Calculated properties

[hybrid DFT (HSE06)] amorphous aluminum-hafnium-oxygen (25 at.% Al, 12.5 at.% Hf and 62.5 at.% O), B interstitial (B_i), mean over sites (remark: this method failed its lab check; a learned potential made the glass): U_eff (q = +2) = -1.10 eV